Crystal; Symmetry; Method; Volume of the unit cell (Z = 2) [Å³]
Mn5Si2; C2/m; PET-OMat-S (machine-learned potential); 154.0